Computed values

Compound  Space group  Functional  Result
Fr3Ag3Bi2  R-3m, no. 166  r2SCAN+rVV10  cell volume V (hexagonal axes) 934.8 Å³; number of formula units Z 3
ZrFePd4  F-43m, no. 216  EAM (force field)  conventional cell volume 378.8 Å³; number of formula units Z 4
LiCrS2  C2/m, no. 12  SevenNet-l3i5 (machine-learned potential)  unit cell volume 127.4 Å³; number of formula units Z 2; volume per atom 15.92 Å³
BeZnPb2P2As2  P1  DFT-PBEsol  cell volume V (8 atoms) 185.6 Å³
SrReH9  P63/mmc, no. 194  PET-OMat-S+D3(BJ) (machine-learned potential)  conventional cell volume 194.5 Å³; number of atoms in the cell 22; volume per atom 8.839 Å³
CdZn3O4  R-3m, no. 166  PBEsol+U  unit cell volume (hexagonal axes, 24 atoms) 251.6 Å³; volume per atom 10.48 Å³
Ni3PdSn3  Cm, no. 8  DFT-PBEsol  unit cell volume (14 atoms) 228.0 Å³; volume per atom 16.29 Å³
Mn7As4  P-6m2, no. 187  PET-OMat-S (machine-learned potential)  unit cell volume 154.1 Å³; number of atoms in the cell 11; volume per atom 14.01 Å³
CdI2-type magnesium bromide  -  PET-MAD-S 1.6+D3(BJ) (machine-learned potential)  volume of the unit cell (Z = 1) 78.60 Å³
EuB6  Pm-3m  DFT-r2SCAN  unit cell volume 71.61 Å³; number of atoms in the cell 7
Sn5C4Ge  Imm2, no. 44  PET-MAD-S 1.6 (machine-learned potential)  unit cell volume 359.9 Å³; number of atoms in the cell 20
MgSnMoO6  P42nm, no. 102  DFT-r2SCAN  unit cell volume (Z = 2) 204.3 Å³; volume per atom 11.35 Å³